Simulation summary

At the PBEsol level, trigonal PdZn2 (P-3m1) shows a unit-cell volume (Z = 1) of 42.61 Å³.